MnVO4 (C2/m); r2SCAN+U+rVV10; computed direct gap E<sub>g</sub>^dir: 1.78 eV
Mg2VN3 (Cmc21); hybrid DFT (HSE06); computed direct gap E<sub>g</sub>^dir: 3.43 eV
K3TaS4 (Pnma); r2SCANh; computed direct gap E<sub>g</sub>^dir: 3.75 eV; bandgap calculated with spin–orbit coupling (SOC): 3.73 eV; mass density: 2.99 g/cm³; formation energy with respect to competing phases: -201 meV per atom
Sr2CoNbO6 (Fm-3m); r2SCAN+U; computed direct gap E<sub>g</sub>^dir: 2.46 eV